Q: What does DFT (r2SCAN) give for Hg3CdSSe3 in No. 160?
A: The cell volume V (hexagonal axes) is 548.2 Å³, the number of formula units Z is 3 and the volume per atom is 22.84 Å³.

Q: What does r2SCAN+rVV10 give for SnO in No. 62?
A: The conventional cell volume is 154.4 Å³, the number of atoms in the cell is 8 and the volume per atom is 19.30 Å³.

Q: What does r2SCAN+U give for YVSbO6 in No. 9?
A: The cell volume (36 atoms) is 445.0 Å³.

Task: estimate the EAM (force field) result for Ta6MoCo5 in No. 71 (remark: not the ground state).
Answer: unit cell volume (24 atoms) 354.0 Å³ and volume per atom 14.75 Å³

Q: What does DFT (r2SCAN) give for Sc4Ga2CN in No. 164?
A: The unit cell volume (Z = 1) is 131.4 Å³.

Q: What does hybrid DFT (HSE06) give for Y4Si3GeO14 in P21?
A: The unit cell volume is 544.6 Å³ and the number of formula units Z is 2.

Q: What does DFT (r2SCAN) give for tetragonal WO3 in P4/ncc?
A: The cell volume V is 217.4 Å³, the number of formula units Z is 4 and the volume per atom is 13.59 Å³.

Task: estimate the SevenNet-0 (machine-learned potential) result for MgAs2 in No. 98.
Answer: unit cell volume (12 atoms) 298.2 Å³

Q: What does r2SCAN+rVV10 give for Na2ZnSiTe4 in C2?
A: The cell volume (Z = 2) is 490.9 Å³ and the volume per atom is 30.68 Å³.

Task: estimate the hybrid DFT (HSE06) result for β-V2N in P-31m.
Answer: cell volume 90.73 Å³ and number of formula units Z 3

Q: What does DFT (r2SCAN) give for Ti3Ru4Cu in No. 47?
A: The cell volume V (8 atoms) is 111.3 Å³ and the volume per atom is 13.91 Å³.

Task: estimate the SevenNet-0+D3(BJ) (machine-learned potential) result for LiLaO2 in No. 166.
Answer: unit cell volume (hexagonal axes) 165.7 Å³ and number of formula units Z 3

Task: estimate the DFT (r2SCAN) result for YPd2Cu2Ag in No. 44.
Answer: unit cell volume (12 atoms) 193.9 Å³ and volume per atom 16.16 Å³

Q: What does DFT (PBEsol) give for ScInN2 in No. 10?
A: The unit cell volume is 142.8 Å³ and the number of atoms in the cell is 12.

Task: estimate the SevenNet-0 (machine-learned potential) result for Pt2GeSi in No. 26.
Answer: volume of the conventional unit cell 131.0 Å³, number of formula units Z 2 and volume per atom 16.37 Å³

Task: estimate the DFT (LDA) result for Al3PAs2 in No. 44.
Answer: conventional cell volume (12 atoms) 258.2 Å³ and volume per atom 21.52 Å³